When BiAsO$_4$ (P2$_1$/c) is calculated with DFT-r2SCAN, the rms displacement at 298 K (O, a) is 0.100 Å, the rms displacement at 298 K (O, b) is 0.109 Å and the rms displacement at 298 K (O, c) is 0.104 Å. We ran DFT-PBEsol on the neutral La vacancy in LaScNiP$_2$ (P6$_3$mc) (30 atoms/cell) and found that its density of states within about 0.4 eV of the Fermi level is 0.425 states/eV per atom. We ran revPBE on Nb$_2$CAs MAX phase and found that its bulk modulus is 199 GPa. In the lab, it shows a bulk modulus of 224 GPa (MAX phase). When In$_5$GaN$_3$As$_3$ (P3m1) is calculated with DFT-PBEsol, the volume is 16.8 Å³ per atom. We ran r²SCAN+rVV10 on NdMg$_2$(111) (Fd$\bar{3}$m) deposited on tantalum(111) (Im$\bar{3}$m) and found that its work of separation is 2.89 J/m², its shortest distance across is 2.85 Å and its contact potential is -0.65 eV. We ran r²SCAN+D4 on a neutral Ga-on-Al antisite in GaAlP$_2$ (P2$_1$/m) (32-atom supercell, elemental reference states) (remark: doubtful: it includes the strain energy of another functional's geometry) and found that its formation energy is 0.13 eV. We ran PET-MAD-S 1.6 (machine-learned potential) on Hf$_2$N$_2$S (Immm) and found that its volume is 16.6 Å³ per atom. We ran DFT-r2SCAN on the (101) surface of KNaGdNbO5 (P4/nmm) (ending in half a plane of Na over 2 O) and found that its surface energy is 0.62 J/m². We ran r²SCAN with HSE06 band edges on the TiRe–6H-SiC(0001) interface (remark: this method failed its lab check) and found that its electron barrier is 0.30 eV and its hole barrier is 2.61 eV. We ran r²SCAN+rVV10 on Ga$_2$Nb$_3$S$_6$ (R32) and found that its net magnetic moment is 0.00 μB per atom. When Cr3IrN (Pm-3m) is calculated with DFT-r2SCAN, the volume is 11.7 Å³ per atom. When EuHBr (P4/nmm) (for T = 300 K) is calculated with DFT-r2SCAN, the median speed (heat carriers along the best direction) is 1.3 km/s and the median lifetime (heat carriers along the best direction) is 7.5 ps. We ran DFT-r2SCAN on Na$_2$SeO$_3$ (P2$_1$/c) and found that its field gradient Vzz (Se) is -35.0 ×10²¹ V/m² and its field gradient's asymmetry (Se) is 0.03. When γ-Ca$_2$SiO$_4$ (100) is calculated with r²SCAN+rVV10, the surface energy is 1.21 J/m². When Ba6Sb2I3Br (C2/m) is calculated with r²SCAN+rVV10, the field gradient Vzz (Sb) is -3.25 ×10²¹ V/m², the field gradient's asymmetry (Sb) is 0.72, the quadrupole coupling size (Sb) is 42.7 MHz, the highest NQR line (Sb) is 11.8 MHz, the field gradient Vzz (Br) is -3.43 ×10²¹ V/m² and the field gradient's asymmetry (Br) is 0.08. When Mg vacancy in SrMgP3O2N5 (P21/c) (in the growth that favours it most) is calculated with r²SCAN with HSE06 band edges (remark: further charges may be stable), the formation energy with Fermi level in mid gap is 1.42 eV.